Calculated properties

When Cs2AmF6 (space group P-3m1, trigonal) is calculated with r2SCAN, the electron effective mass in the ab plane is 47 mₑ.
We ran r²SCAN+rVV10 on Rb2AgBrCl6 (space group I4/mmm, tetragonal) and found that its electron effective mass in the ab plane is 0.20 mₑ and its effective electron mass in the c direction is 6.5 mₑ.
We ran r2SCAN on CuSb(PO4)2 (space group P2_1/m, monoclinic) and found that its effective mass of electrons along the crystallographic b axis is 0.37 mₑ, its electron effective mass along a direction 17° from [10−1] is 3.4 mₑ and its electron effective mass along a direction 21° from [101] is 5.2 mₑ.
When In2Se3 (space group Cc, monoclinic) is calculated with r²SCAN+rVV10, the out-of-plane (⊥ ab) electron effective mass m* is 0.14 mₑ, the effective mass of electrons along the crystallographic b axis is 0.16 mₑ and the me* along a is 0.17 mₑ. In the lab, In2Se3 (phase not stated) shows an electron mass of 0.24 m_e.
We ran r²SCAN+rVV10 on SrSc2Se4 (space group Pnma, orthorhombic) and found that its effective mass of electrons along the crystallographic b axis is 0.33 mₑ, its effective electron mass in the c direction is 0.97 mₑ and its me* along a is 1.5 mₑ.
When PdSO4 (space group C2/c) is calculated with r2SCAN, the effective electron mass at 5° to the ab-plane normal is 3.0 mₑ, the effective mass of electrons along the crystallographic b axis is 3.8 mₑ and the me* (5° from [100]) is 5.6 mₑ.
We ran r²SCAN+U on NaAlVCl6 (space group P-31c, trigonal) and found that its electron effective mass in the ab plane is 21 mₑ and its effective electron mass in the c direction is 22 mₑ.
When Zr2Pd2GaBi (space group I-42d, tetragonal) is calculated with r2SCAN, the electron effective mass in the ab plane is 0.53 mₑ and the effective electron mass in the c direction is 1.1 mₑ.
We ran r²SCAN+U+rVV10 on MnIn2I8 (space group C2/m) and found that its me* along a is 0.34 mₑ, its effective mass of electrons along the crystallographic b axis is 0.50 mₑ and its out-of-plane (⊥ ab) electron effective mass m* is 3.2 mₑ.
We ran r²SCAN+U on VO2 (space group Pca21) and found that its effective mass of electrons along the crystallographic b axis is 1.4 mₑ, its me* along a is 1.8 mₑ and its effective electron mass in the c direction is 3.5 mₑ.
We ran r2SCAN on KDy(SO4)2·H2O (space group P2_1/c, monoclinic) and found that its electron mass 6° off the c-axis is 0.63 mₑ, its effective mass of electrons along the crystallographic b axis is 0.64 mₑ and its electron effective mass at 6° from the normal to the bc plane is 0.67 mₑ.
When Ba3Cr2ZrO9 (space group C2, monoclinic) is calculated with r²SCAN+U, the effective mass of electrons along the crystallographic b axis is 10 mₑ and the me* along a is 22 mₑ.
We ran r²SCAN+U+rVV10 on ordered TiIBr0.5Cl0.5 (space group Pmn2_1, orthorhombic) and found that its me* along a is 7.0 mₑ and its effective mass of electrons along the crystallographic b axis is 7.4 mₑ.
When Tl2CdNpCl8 (space group P2/m, monoclinic) is calculated with r²SCAN+rVV10, the conduction-band effective mass along the [101] axis is 8.8 mₑ and the effective mass of electrons along the crystallographic b axis is 9.6 mₑ.
When Mn3O2F4 (space group C2, monoclinic) is calculated with r²SCAN+U, the electron effective mass along a direction 9° from [10−1] is 0.95 mₑ, the effective mass of electrons along the crystallographic b axis is 1.6 mₑ and the electron effective mass along a direction 13° from [101] is 5.0 mₑ.
When Ca3Mg5Si8O24 (space group P1) is calculated with r2SCAN, the me* (12° from [100]) is 0.46 mₑ, the me* at 10° from the (010) plane normal is 0.49 mₑ and the electron mass 4° off the c-axis is 0.55 mₑ.